Hf2TaTe6 (hafnium tantalum telluride) (C2/m, No. 12) by r²SCAN+D3(BJ) -> ΔH_f -0.75 eV/atom
NbS3-I by r²SCAN+rVV10 -> ΔH_f -0.95 eV/atom